When NpSI (Pmmn, no. 59) is calculated with r2SCAN+rVV10, the cell volume V is 217.5 Å³, the number of atoms in the cell is 6 and the volume per atom is 36.25 Å³.
We ran LDA on Pb₂HfTiO₆ (I4/m, no. 87) and found that its conventional cell volume is 250.7 Å³ and its number of atoms in the cell is 20.
We ran r²SCAN on MgNb2B2 (P4/mbm) and found that its unit cell volume (10 atoms) is 125.0 Å³.
We ran PET-OMAD-S+D3(BJ) (machine-learned potential) on In₂TeSe (R3m, no. 160) and found that its cell volume V (hexagonal axes) is 358.4 Å³ and its number of formula units Z is 3.
We ran r2SCAN+rVV10 on C12H7F4I2NO (P-1) and found that its unit cell volume (54 atoms) is 680.4 Å³ and its volume per atom is 12.60 Å³.
When Mn₄Pt₄Ni₅ (I4/m, no. 87) is calculated with PET-OMat-S (machine-learned potential) (remark: not the ground state), the unit-cell volume is 342.9 Å³, the number of atoms in the cell is 26 and the volume per atom is 13.19 Å³.
We ran AM05 on rock-salt ScN (Fm-3m) and found that its conventional cell volume (Z = 4) is 89.22 Å³.
When CoTiO3 (R-3) is calculated with r2SCAN+U, the cell volume (hexagonal axes) is 310.5 Å³ and the number of atoms in the cell is 30.
When Pb2CuO3 (Immm) is calculated with PBEsol, the unit-cell volume (12 atoms) is 177.7 Å³.
We ran r2SCAN+rVV10 on TlAgCdSe2 (P63mc) and found that its unit cell volume (Z = 2) is 266.5 Å³.
When B20 NiSi is calculated with PBE, the conventional cell volume is 92.22 Å³ and the number of formula units Z is 4.
When GaAl₂P₃ (Imm2, no. 44) is calculated with r²SCAN, the cell volume V (12 atoms) is 245.0 Å³.
We ran HSE06 on FrOsF₆ (R3̄, no. 148) and found that its cell volume V (hexagonal axes, 24 atoms) is 496.4 Å³.
We ran r2SCAN+SOC on HfMoB₂ (Amm2, no. 38) and found that its unit cell volume (Z = 2) is 91.11 Å³.
When HfTiFe₄ (P3̄m1, no. 164) is calculated with MACE-MPA-0 (machine-learned potential), the volume of the conventional unit cell is 163.0 Å³ and the number of formula units Z is 2.
We ran r2SCAN+rVV10 on ThCu5Sb3 (Pm) and found that its unit cell volume (72 atoms) is 1376 Å³ and its volume per atom is 19.11 Å³.
We ran r2SCAN+U on Li5CoCl8 (Immm) and found that its conventional cell volume is 531.7 Å³ and its number of atoms in the cell is 28.
When InSnI₃ (R3c, no. 161) is calculated with r2SCAN+rVV10, the unit cell volume (hexagonal axes, 30 atoms) is 1311 Å³.
We ran r2SCAN+D3(BJ) on TaOBr₃ (Aem2, no. 39) and found that its conventional cell volume (20 atoms) is 652.3 Å³.
When NaBO₂ (P2₁/c, no. 14) is calculated with r²SCAN, the cell volume is 204.8 Å³ and the number of atoms in the cell is 16.
We ran SCAN on RuIr (P3̄m1, no. 164) and found that its conventional cell volume (4 atoms) is 53.95 Å³.
When L12 Pd3Fe (Pm-3m) is calculated with PBEsol, the conventional cell volume (Z = 1) is 55.98 Å³.
When PaTa₆Cl₁₈ (R3̄, no. 148) is calculated with r2SCAN+rVV10, the unit cell volume (hexagonal axes, 75 atoms) is 1904 Å³.
When CdSO4 (Cmcm) is calculated with r²SCAN, the unit cell volume is 292.8 Å³ and the number of formula units Z is 4.
We ran PET-OMat-S (machine-learned potential) on CsCl-type NaI and found that its volume of the unit cell is 67.17 Å³ and its number of formula units Z is 1.
When LaZrPd₆ (P4/mmm, no. 123) is calculated with r²SCAN, the unit cell volume (8 atoms) is 137.9 Å³ and the volume per atom is 17.24 Å³.
We ran SevenNet-0 (machine-learned potential) on CoFe (C2/m, no. 12) and found that its conventional cell volume is 89.62 Å³, its number of atoms in the cell is 8 and its volume per atom is 11.20 Å³.
We ran r2SCAN+rVV10 on C2H2N4O2 (P21/c) and found that its cell volume (80 atoms) is 800.8 Å³.
When hcp Sc (P63/mmc) is calculated with PBEsol, the conventional cell volume (2 atoms) is 47.30 Å³.
When KTlO (C2/m, no. 12) is calculated with PBEsol, the volume of the unit cell (12 atoms) is 274.0 Å³.
We ran PET-MAD-S 1.6 (machine-learned potential) on LiBiSe₂ (R3̄m, no. 166) and found that its cell volume V (hexagonal axes) is 291.3 Å³ and its number of atoms in the cell is 12.
We ran r²SCAN on Ni₃ZnGaGe (P6̄m2, no. 187) and found that its unit cell volume is 82.80 Å³ and its number of formula units Z is 1.